Calculated properties

When the (100) surface plane of C4 Ga1 Zr3 in No. 221 is calculated with r²SCAN, the surface energy is 1.38 J/m².
When the (110) surface plane of As4 Be1 Ga2 Ge1 in No. 121 is calculated with r2SCAN+rVV10, the surface energy is 0.96 J/m².
When the (11-20) surface of MgCd3STe3 in P3m1 (8.9 Å film) is calculated with r2SCAN+D4+SOC (remark: doubtful: it includes the strain energy of another functional's geometry), the surface energy is 0.29 J/m².
When the (100) surface plane of C2 Nb1 Ta1 in No. 129 (7.9 Å thick layer) is calculated with r²SCAN, the surface energy is 3.38 J/m².
When the (101) surface of VS2Cl2 in P-1 is calculated with r2SCAN+D4, the surface energy is 0.18 J/m².
When the (11-20) surface plane of Cu17 Sn2 in No. 166 is calculated with r²SCAN, the surface energy is 1.22 J/m².
When the (10-3) surface plane of La2 Ni1 O6 Rh1 in No. 14 is calculated with r²SCAN, the surface energy is 1.45 J/m².
When the (01-12) surface of Ga3P6N13 in R3m is calculated with r²SCAN (remark: may be polar), the surface energy is 2.02 J/m².